DFT results

* Na₂Ga₂GeO₆ (C2/m), vacancy on the sodium sublattice (V_Na): r2SCAN with HSE06 band edges (remark: further charges may be stable) free-to-bound emission linewidth at 300 K (electron capture in charge state 0) 0.74 eV
* bismuth tungstate (Bi₂WO₆) (Aea2), vacancy on the oxygen sublattice (V_O), site 8b at 0.23 0.25 0.71: r2SCAN with HSE06 band edges (remark: further charges may be stable; By its imaginary polar vibration the perfect crystal would distort at 0 K, and these numbers are for the undistorted form) emission FWHM at 300 K for hole capture in charge state 0 0.56 eV
* CaB₄S₇ (Pmn2₁), boron-on-sulfur antisite defect (B_S), site 4b at 0.24 0.84 0.51: r2SCAN with HSE06 band edges (remark: further charges may be stable) free-to-bound emission linewidth at 300 K (electron capture in charge state +1) 0.66 eV
* CdGaPS (R3m), vacancy on the sulfur sublattice (V_S): r2SCAN with HSE06 band edges free-to-bound emission linewidth at 300 K (electron capture in charge state +2) 0.50 eV
* 2H-aluminum nitride, boron at the nitrogen position (B_N): r2SCAN with HSE06 band edges emission FWHM at 300 K for hole capture in charge state -1 0.58 eV
* BaZn(BO3)F (P-6), O on F's site: r2SCAN with HSE06 band edges free-to-bound emission linewidth at 300 K (electron capture in charge state 0) 0.67 eV
* AlSnSbO₆ (P3̄1c), niobium at the tin position (Nb_Sn): r2SCAN with HSE06 band edges (remark: further charges may be stable) emission FWHM at 300 K for hole capture in charge state 0 0.65 eV
* Lu₃Ga₅O₁₂ garnet, magnesium at the lutetium position (Mg_Lu): r2SCAN with HSE06 band edges (remark: further charges may be stable) free-to-bound emission linewidth at 300 K (electron capture in charge state 0) 0.69 eV